Simulation summary

According to r²SCAN, the (110) face of tetragonal GaAg2BS4 [I-4] (outermost layer S, subsurface AgGa, from the bulk band edges) has a surface ionization energy of 5.90 eV.